Simulation summary

crystal, symmetry, system, functional, remark, total magnetic moment per atom [Bohr magnetons per atom]
AlSbO3S, P-1, -, r²SCAN+rVV10, -, 0.00
SrSn2, P-3m1, -, DFT (r2SCAN), -, 0.00
Ba24Mn7O36(AsO4), Imm2, -, r²SCAN+U, the magnetic order is undecided, 0.03
MnFeGe, Pmmn, +2.4% biaxial strain in the (001) plane, DFT (r2SCAN), -, 1.90
CuSiO3·H2O, R-3, -, DFT-PBE, in its own antiferromagnetic order, 0.00
Cs2I3O8(IO3), P63, -, hybrid DFT (HSE06), -, 0.00
LaY2Co4In2, C2/m, -, DFT-PBEsol, -, 0.09
Zr2VSe6, R-3, -, rVV10, -, 0.13
V7Fe17Ga8, I4mm, -, DFT (r2SCAN), -, 0.07
MnFe4, C2/m, (001) plane strained biaxially by +1.2%, DFT-PBEsol, -, 1.87
K4PbPu3O12, Im-3m, -, DFT (r2SCAN), -, 0.30
SrEuH2Br2, P4mm, -, DFT (r2SCAN), -, 1.17